Calculated properties

With r2SCAN meta-GGA, we obtain for SrErCuS3 [Cmcm, orthorhombic] a Cu quadrupolar coupling magnitude of 6.58 MHz and a highest Cu NQR frequency of 3.70 MHz. Calculations on SrAlF5 [C2/c, monoclinic] with r2SCAN meta-GGA yield an Al quadrupolar coupling magnitude of 10.2 MHz and a highest Al NQR frequency of 2.76 MHz. With r2SCAN meta-GGA, we obtain for Ti2Co3Ga2 [R-3m, rhombohedral] a Ga quadrupolar coupling magnitude of 22.1 MHz and a highest Ga NQR frequency of 11.0 MHz. Calculations on In2AsP [I-42d, tetragonal] with r2SCAN+rVV10 yield an As quadrupolar coupling magnitude of 3.74 MHz, a highest As NQR frequency of 1.87 MHz, a P-site Vzz of 0.24 ×10²¹ V/m² and a phosphorus electric field gradient (EFG) asymmetry parameter of 0.00. With r2SCAN meta-GGA, we obtain for RbKOs2O8 [I-4m2, tetragonal] a K quadrupolar coupling magnitude of 0.852 MHz and a highest K NQR frequency of 0.426 MHz. Calculations on C4H4Mo2N2O6 [Pbca, orthorhombic] with r2SCAN+rVV10 yield a N quadrupolar coupling magnitude of 4.10 MHz and a highest N NQR frequency of 3.52 MHz. With r2SCAN meta-GGA, we obtain for CaLa2Sc [P4/mmm, tetragonal] a La quadrupolar coupling magnitude of 7.40 MHz, a highest La NQR frequency of 1.59 MHz, a Sc-site Vzz of 1.65 ×10²¹ V/m², a scandium electric field gradient (EFG) asymmetry parameter of 0.00, a Sc quadrupolar coupling magnitude of 8.76 MHz and a highest Sc NQR frequency of 1.88 MHz. Calculations on Pt3Zn2Ga [P-3m1] with r2SCAN meta-GGA yield a Ga quadrupolar coupling magnitude of 4.28 MHz and a highest Ga NQR frequency of 2.14 MHz. With r2SCAN meta-GGA, we obtain for SrCoRuP2 [I-4m2] a Co quadrupolar coupling magnitude of 14.8 MHz, a highest Co NQR frequency of 3.17 MHz, a Ru-site Vzz of 2.59 ×10²¹ V/m², a ruthenium electric field gradient (EFG) asymmetry parameter of 0.00, a Ru quadrupolar coupling magnitude of 28.8 MHz and a highest Ru NQR frequency of 8.63 MHz. With r2SCAN meta-GGA, we obtain for CaPdAl [P-62m, hexagonal] an Al quadrupolar coupling magnitude of 4.69 MHz and a highest Al NQR frequency of 1.33 MHz. With r2SCAN meta-GGA, we obtain for Ba2Pt3Sn4Ge [P-4m2, tetragonal] a Ge quadrupolar coupling magnitude of 70.8 MHz and a highest Ge NQR frequency of 11.8 MHz. Calculations on Co4Ni4Rh [I4/mmm, tetragonal] with r2SCAN meta-GGA yield a Ni quadrupolar coupling magnitude of 4.04 MHz, a highest Ni NQR frequency of 2.08 MHz, a Rh-site Vzz of 1.38 ×10²¹ V/m² and a rhodium electric field gradient (EFG) asymmetry parameter of 0.00. Calculations on LaCu2Al5 [Immm] with r2SCAN meta-GGA yield a Cu quadrupolar coupling magnitude of 5.02 MHz and a highest Cu NQR frequency of 2.70 MHz. With r2SCAN meta-GGA, we obtain for CaCu2ZnGa [Imm2, orthorhombic] a Zn quadrupolar coupling magnitude of 3.35 MHz, a highest Zn NQR frequency of 0.983 MHz, a Ga-site Vzz of -0.73 ×10²¹ V/m², a gallium electric field gradient (EFG) asymmetry parameter of 0.46, a Ga quadrupolar coupling magnitude of 3.03 MHz and a highest Ga NQR frequency of 1.57 MHz. Calculations on CaGaSi [P-6m2] with r2SCAN meta-GGA yield a Ga quadrupolar coupling magnitude of 7.16 MHz, a highest Ga NQR frequency of 3.58 MHz, a Si-site Vzz of -1.20 ×10²¹ V/m² and a silicon electric field gradient (EFG) asymmetry parameter of 0.00. With r2SCAN meta-GGA, we obtain for CsNaPbO3 [Cmcm, orthorhombic] a Na quadrupolar coupling magnitude of 0.919 MHz, a highest Na NQR frequency of 0.463 MHz, a Pb-site Vzz of -15.8 ×10²¹ V/m² and a lead electric field gradient (EFG) asymmetry parameter of 0.69.